Crystal; Space group; System; Theory; Remark; Result
R-3m Sb(0001) on a Fmmm Rb2P3(111) substrate; -; -; r2SCAN+rVV10 with HSE06 band edges; this method failed a lab check: a barrier's change between two metals on one substrate; "φBn 1.24 eV; φBp 0.114 eV"
BaAu2BiP; P21/m; -; r2SCAN+rVV10; -; "absolute value of eQV_zz/h at the bismuth nucleus 665 MHz; max. NQR freq. (Bi) 110 MHz; electric field gradient (EFG) Vzz at phosphorus nuclei -3.58 ×10²¹ V/m²; EFG asymmetry parameter η at the P site 0.20"
rhombohedral InGa12Al6; R-3m, rhombohedral; -; r2SCAN; -; "unscreened free-electron (Drude) plasma energy 5.88 eV; minimum Drude plasma frequency over polarization directions 5.54 eV; lowest plasmon energy 13.98 eV; plasmonic quality factor −ε1/ε2 at 633 nm 1.7; αs (opaque sample) 13 %; luminous transmittance of a 10 nm thick film 10 %"
Fd-3m C(100) on top of P-42_1m AgYTe2(001); -; -; r2SCAN+rVV10; -; "work of separation per unit area 1.09 J m⁻²; shortest nearest-neighbour distance across the interface 2.23 Å; interface dipole Δ 1.02 eV"
inverse Heusler Fe2RuSi; -; -; r2SCAN; -; "G 95.3 GPa; Young's modulus E 251 GPa; ν 0.32; density ρ 8.36 g/cm^3; bulk modulus B 230 GPa; universal anisotropy factor AU 0.66"
monoclinic AsSe2; C2, monoclinic; electrons; HSE06 with spin–orbit coupling; -; "Seebeck coefficient α for a doping density of 1e+18/cm³ at 300 K -563 μV/K; Seebeck coefficient α for a doping density of 1e+19/cm³ at 300 K -366 μV/K; Seebeck coefficient α for a doping density of 1e+20/cm³ at 300 K -178 μV/K; Seebeck coefficient α for a doping density of 1e+21/cm³ at 300 K -58 μV/K"
F-43m ZnSe(110) on top of Cmc2_1 Ge2ON2(110); -; -; r2SCAN+rVV10; -; "work of separation per unit area 0.60 J m⁻²; shortest nearest-neighbour distance across the interface 1.96 Å; interface dipole Δ -0.67 eV"
trigonal BaZrTeO6; P-31c, trigonal; -; r2SCAN; -; "effective mass of conduction electrons within the a–b plane 0.59 m_0; electron m* (∥ c) 3.7 m_0"
MgPdInSb3; P4/nmm; -; r2SCAN+rVV10; -; calculated energy gap 0.00 eV
monoclinic Sc6PdP2Se3; C2/m, monoclinic; -; r2SCAN; -; "unscreened free-electron (Drude) plasma energy 2.67 eV; minimum Drude plasma frequency over polarization directions 2.19 eV; lowest plasmon energy 16.89 eV; αs (opaque sample) 56 %; luminous transmittance of a 10 nm thick film 52 %; spectral width of the indefinite-permittivity range 0.00 eV"
tetragonal ordered Mg0.5Cd0.5Te0.5Se0.5; P4mm, tetragonal; periodic 4/4 multilayer; PET-OMAD-S (machine-learned potential); -; ΔHf -0.67 eV per atom
orthorhombic Pd5Ga2; Pnma, orthorhombic; -; r2SCAN; -; "n(Pd 4d) per atom summed over filled states 9.3; Pd 4d-band center vs. EF (occupied states) -2.94 eV; n(Ga 4s) per atom summed over filled states 1.2; Ga 4s-band center vs. EF (occupied states) -6.95 eV; n(Ga 4p) per atom summed over filled states 2.0; Ga 4p-band center vs. EF (occupied states) -3.97 eV"
In4Se3S; R3m; -; rVV10; -; ΔHf -0.51 eV per atom
tetragonal Ti2Pt; I4/mmm, tetragonal; -; PBEsol; -; min. optical phonon freq. at Γ (imag. as negative) 147.3 cm⁻¹
Ir2CoSi; Cmcm; -; r2SCAN; metallic, and in good metals electrons carry most of the heat; "Pugh's ratio B/G 2.31; longitudinal wave velocity 5.13 km s⁻¹; S-wave velocity VS 2.68 km s⁻¹; Debye sound velocity vD 3.00 km s⁻¹; T_Debye 380 K; amorphous limit of the lattice thermal conductivity 1.1 W/m-K"
alpha-lithium nitridovanadate; -; -; r2SCAN; -; "elastic constant C11 173 GPa; elastic constant C12 77.7 GPa; elastic constant C13 4.5 GPa; elastic constant C33 230 GPa; elastic constant C44 48.0 GPa; elastic constant C66 115 GPa"
monoclinic Ta3WSe8; Cm, monoclinic; -; r2SCAN+rVV10; -; "elastic constant C44 60.5 GPa; elastic constant C55 15.2 GPa; elastic constant C66 15.3 GPa; elastic constant C15 1.3 GPa; elastic constant C25 -8.4 GPa; elastic constant C35 -18.1 GPa"
tetragonal Sc2RuAuC; P4/mmm, tetragonal; -; r2SCAN; -; "Bader partial charge averaged over Sc sites 1.69 e; Bader partial charge averaged over Ru sites -0.18 e; Bader partial charge averaged over Au sites -1.57 e; Bader partial charge averaged over C sites -1.64 e"
orthorhombic ordered Sc0.25Ga0.5Al0.25N; Amm2, orthorhombic; -; mBEEF; -; volume per atom 11.9 A^3/atom
tetragonal Zr2GePTe2; P-4m2, tetragonal; at the lattice parameters of Zr2GeAsTe2; rSCAN; -; calculated energy gap 0.00 eV
orthorhombic Be2Te7Cl6; Pnnm, orthorhombic; -; r2SCAN+rVV10; -; calculated min. direct gap (incl. SOC) 1.55 eV
rhombohedral SrBi2ZrO6; R3, rhombohedral; -; r2SCAN+D3(BJ)-ATM; -; calculated minimum vertical band gap 3.594 eV
rhombohedral KSb(PO4)2; R-3, rhombohedral; electrons; r2SCAN with spin–orbit coupling; -; "peak thermoelectric power factor per relaxation time at 300 K 3.8 ×10¹⁰ W/(m K² s); peak thermoelectric power factor per relaxation time at 600 K 8.4 ×10¹⁰ W/(m K² s); peak thermoelectric power factor per relaxation time at 900 K 11 ×10¹⁰ W/(m K² s)"
rhombohedral Al8C3N4; R-3m, rhombohedral; holes; HSE06 with spin–orbit coupling; -; "Seebeck coefficient α for a doping density of 1e+18/cm³ at 600 K -10 μV/K; Seebeck coefficient α for a doping density of 1e+19/cm³ at 600 K -10 μV/K; Seebeck coefficient α for a doping density of 1e+20/cm³ at 600 K -9 μV/K; Seebeck coefficient α for a doping density of 1e+21/cm³ at 600 K -6 μV/K"
rhombohedral RbTmO2; R-3m, rhombohedral; V_O; r2SCAN with HSE06 band edges; further charges may be stable; emission FWHM at 300 K for hole capture in charge state +1 0.50 eV
orthorhombic K2Pd3Se4; Fddd, orthorhombic; Pd_Se⁰, supercell size: 36 atoms, reference: pure elements; r2SCAN+D3(BJ)-ATM; -; E_f 2.26 eV
orthorhombic Cu(O2)F; C222_1, orthorhombic; -; r2SCAN+rVV10; -; "Re εr at 633 nm wavelength -2.8; imaginary part of the dielectric function at 633 nm 15"
rhombohedral Pt2CuZn; R-3m, rhombohedral; -; PBEsol; doubtful: it relaxed to a cell whose proportions differ from the given one's by over 8%; density of states within about 0.4 eV of the Fermi energy 0.474 states/eV per atom
orthorhombic ScGaAl; Immm, orthorhombic; -; r2SCAN; -; resistivity × MFP, worst axis 26.2 ×10⁻¹⁶ Ω m²
KTlO2; R-3m; Ba on K's site; HSE06; further charges may be stable; "donor level (1+/0) above Ev 2.05 eV; donor level (1+/0) below Ec 0.03 eV"
orthorhombic Mg2OSe; Pmmn, orthorhombic; O_i, optimal growth conditions for forming the defect; r2SCAN with HSE06 band edges; further charges may be stable; defect formation energy E^f for a mid-gap Fermi level 2.06 eV
BaIrIn2; Cmcm; (001) surface, ending in In over BaIr; r2SCAN; -; directionally averaged tensile surface stress 0.6 N/m